First-principles data

monoclinic Ba₈CuGa₂ (C2/m)
functional: r2SCAN+SOC
N(E) within ~0.4 eV of E_F: 0.952 states/eV per atom

monoclinic YAl₃O₆ (C2/c), neutral Al-site vacancy (V_Al), 8f site at (0.21, 0.1, 0.78), Al-rich conditions
functional: r2SCAN
defect formation energy without geometry optimisation: 13.18 eV
Δμ_tot: 1 Bohr magnetons

tetragonal Y₆In₃O₂ (I4/mmm), +2.4% (001) biaxial strain, out-of-plane dimension fixed
functional: r2SCAN+D3(BJ)-ATM
N(E) within ~0.4 eV of E_F: 0.474 states/eV per atom
strain-induced change in total energy: 13.89 meV atom⁻¹
average in-plane normal stress (+ tensile, − compressive): 3.619 GPa

ThOTe (P4/nmm), at 600 K
functional: r2SCAN+rVV10
median speed of heat-carrying phonons along the lowest-κ direction: 1.1 km s⁻¹
median phonon lifetime (heat-carrying modes, minimum-κ direction): 5.2 ps

orthorhombic La₃InTe₆ (P2₁2₁2)
functional: r2SCAN+rVV10
lowest zone-centre optical mode frequency: 26 cm^-1
frequency of the highest optical mode at the Γ point (LO–TO splitting included): 201 cm^-1
largest eigenvalue of the static dielectric tensor: 20.9

orthorhombic YMg₆Al (Amm2)
functional: r2SCAN
remark: elastically unstable
C44: -31.6 GPa
C55: 22.0 GPa
C66: 9.6 GPa

monoclinic Al₅PNAsSb₂ (Cm)
functional: SevenNet-0 (machine-learned potential)
shear modulus (VRH average): 23.92 GPa
Young's modulus (Voigt–Reuss–Hill average): 64.26 GPa
maximum zone-centre vibrational frequency of the computational cell: 557.6 cm^-1
ν_H: 0.343
v_L (polycrystal): 5.118 km s⁻¹
transverse sound velocity v_t of the polycrystalline aggregate: 2.500 km s⁻¹

Ag2Al (Cmmm), +1% uniaxial strain along [010], other dimensions held
functional: rMS-RPBEl
N(E) within ~0.2 eV of E_F: 0.257 states/eV per atom

orthorhombic MnAlSiO₅ (Pnnm)
functional: r2SCANh
formation energy: -2.9 eV per atom

tetragonal Ag₄HfTe₄ (I-42m)
functional: r2SCAN+rVV10
calculated energy gap: 1.9 eV

triclinic Mg₁₃Cd₇Zn₁₄SnSe₃₅ (P1), (010)-oriented surface
functional: r2SCAN
E_surf: 0.4 J m-2

AgCuIn2S4 (I-42m), at 300 K
functional: r2SCAN
third- to second-order force ratio F_3/F_2 in percent at classical thermal displacements: 24
percent of heat-carrying phonon scattering due to four-phonon processes: 31
wave-like tunneling share of κ_L in percent: 4

TlGaUBr6 (P-31c)
functional: HSE06
maximum absolute local magnetic moment on U (atomic-sphere integration): 1.95 Bohr magnetons

tetragonal LiLa₂CuO₂S₂ (P-4m2)
functional: PBEsol
low-frequency dielectric constant: 19

LaPd3S4 (Pm-3n), (211) surface, ending in half a plane of S over Pd
functional: r2SCAN
vacuum work function: 4.8 eV

trigonal NbW₃S₃Se₅ (P3m1), Cl atom occupying a S lattice site (Cl_S) (site 1 of 3), 1 of 9 replaced
functional: r2SCAN+D3(BJ)
energy of substitution: 1.0 eV

Y3ScO6 (Cmc21), interstitial Sc
functional: r2SCAN with HSE06 band edges
remark: further charges may be stable
ZPL for capture of a valence-band hole (initial charge state +2): 3.66 eV
E_rel (h⁺ capture at q = +2): 0.92 eV
average phonon energy ⟨ħω⟩ for hole trapping at a defect of charge +2: 64 meV
lower bound on the Huang–Rhys factor S for hole capture in charge state +2: 14.3
emission peak energy for radiative hole capture in charge state +2: 2.74 eV

orthorhombic Rb₂CuPtO₄ (Amm2)
functional: r2SCAN
NN Cu–O separation: 1.82 angstrom
NN Pt–O separation: 1.98 angstrom
NN Rb–O separation: 2.79 angstrom

tetragonal Ru₄Al₃B₂ (P4/mmm)
functional: HSE06+SOC
ratio of a-axis electrical conductivity to relaxation time at 300 K without doping: 170 ×10¹⁸ per Ω m s
ratio of a-axis electrical conductivity to relaxation time at 600 K without doping: 160 ×10¹⁸ per Ω m s
ratio of a-axis electrical conductivity to relaxation time at 900 K without doping: 160 ×10¹⁸ per Ω m s
undoped conductivity σ along lattice vector c divided by scattering time τ at 300 K: 310 ×10¹⁸ per Ω m s
undoped conductivity σ along lattice vector c divided by scattering time τ at 600 K: 330 ×10¹⁸ per Ω m s
undoped conductivity σ along lattice vector c divided by scattering time τ at 900 K: 340 ×10¹⁸ per Ω m s

Ta6FeBi2 (P-62m)
functional: HSE06
remark: without LO-TO splitting
ω_max(Γ): 242 cm^-1

trigonal MgPd₃In₂ (P-3m1)
functional: r2SCAN
shear modulus G: 37.9 GPa
elastic modulus (E): 103 GPa
Poisson coefficient: 0.36
density ρ: 9.39 g/cm3
bulk modulus under hydrostatic loading: 126 GPa
elastic anisotropy index Aᵁ: 2.6

monoclinic Nb₂WS₄Se₂ (Cm), two-dimensional crystal, thickness of 2 layers
functional: HSE06+D3(BJ)
calculated energy gap: 0.0 eV

rhombohedral K₂Ti(BO₃)₂ (R-3m)
functional: r2SCAN
bulk modulus B_0: 90 GPa

orthorhombic Cu₃Cr₄Te₈ (Imm2)
functional: r2SCAN
plasma energy ħω_p: 2.16 eV
RMS Fermi velocity: 4.49 ×10⁵ m/s
product of electrical resistivity ρ and carrier mean free path λ: 48.0 ×10⁻¹⁶ Ω m²
smallest intraband plasma frequency: 2.10 eV
plasma frequency along the direction where it is highest: 2.27 eV
resistivity × MFP along the best axis: 44.1 ×10⁻¹⁶ Ω m²